compound, space group, case, theory, Sommerfeld coefficient [mJ/(mol K²)]
trigonal Ti₃S₃Se₂Te, P3m1, -, PBEsol+DMFT, 6.219
monoclinic MnBSi(010) surface, P2₁/m, film thickness 7.1 Å, PBEsol+DMFT, 12.108
NbCoAs, Pnma, -, PBEsol+DMFT, 7.176
HfTi2Al4, I4/mmm, -, PBEsol+DMFT, 14.021
MnAl3, P42/mnm, "+1.6% biaxial strain in the (001) plane, other dimensions held", PBEsol+DMFT, 17.168
CuAl2-type FeGe₂(100) surface, -, film thickness 11.6 Å, PBEsol+DMFT, 28.437
orthorhombic LaNi₂In, Pmma, -, PBEsol+DMFT, 6.192
Ir3Co4, R3m, -2% uniaxial strain along [1-100], PBEsol+DMFT, 70.07